DFT results

BeCd2MgS4 in #82 by r2SCAN+rVV10 => volume of the unit cell (16 atoms) 339.0 Å³
PtCoSi2 in #4 by PBE => unit cell volume 102.7 Å³, number of atoms in the cell 8